DFT results

compound, space group, functional, volume [Å³ per atom]
C14H8MnN8, C2/c, r2SCAN+rVV10, 11